According to mBEEF, PbHg2ZnTe4 in Pmm2 has a conventional cell volume (Z = 1) of 288.2 Å³. According to PET-OMat-S (machine-learned potential), Cs3K2Cl5 in P4/mmm has a conventional cell volume of 336.8 Å³ and a number of formula units Z of 1. At the HISS level, Ti6CO2 in P-31m, no. 162 shows a conventional cell volume (9 atoms) of 108.6 Å³. According to optPBE-vdW, Ta2Zr3VN6 in P-6m2, no. 187 has a conventional cell volume of 134.4 Å³ and a number of formula units Z of 1. According to PET-OMAD-S (machine-learned potential), ScAl2In in P4/mmm has a conventional cell volume (4 atoms) of 74.11 Å³. According to r²SCAN, NpZrB4 in P6/mmm, no. 191 has a conventional cell volume (Z = 1) of 65.76 Å³. At the r2SCAN+rVV10 level, NdOCl in P4/nmm shows a conventional cell volume (Z = 2) of 110.0 Å³. At the r2SCAN+U level, CuZnAsO4 in Pnma, no. 62 shows a conventional cell volume (Z = 4) of 308.3 Å³.